compound, space group, system, method, result
ScNb3Co8 intermetallic, R3m, fixed ScZr3Co8 cell, HSE06 hybrid DFT, "near-Fermi-level density of states (DOS, window half-width ≈ 0.4 eV) 0.524 states/eV per atom; spin polarisation near the Fermi level 7.47 %; maximum spin magnetic moment on a single atom 1.954 μB"
yttrium tetraboride, P4/mbm, "substitutional calcium impurity at the yttrium site (CaY), 1 in every 8 substituted", SG4, "near-Fermi-level density of states (DOS, window half-width ≈ 0.4 eV) 0.122 states/eV per atom"
W3MoGeSi7, Imm2, "Zr substituting for W (next to 1 Ge and 9 Si), 1 in 9", HSE12s, "near-Fermi-level density of states (DOS, window half-width ≈ 0.4 eV) 0.171 states/eV per atom"
Au4Ga3Sn3 intermetallic, P3m1, "neutral missing gold atom (VAu) (site 4 of 4), 40-atom simulation cell", GGA-PBEsol, "near-Fermi-level density of states (DOS, window half-width ≈ 0.4 eV) 0.360 states/eV per atom"